{"formula": "Y3As2", "sg": "R-3m", "xc": "DFT (r2SCAN)", "volume of the unit cell (hexagonal axes, Z = 3) [Å³]": 420.2}